Computed values

| Formula | Symmetry | System | Method | Energy of the pair relative to the two isolated defects [eV] |
|---|---|---|---|---|
| monoclinic ordered Cs1.75K0.25CdPb | Cm | dopants on nearby sites | r²SCAN | 0.051 |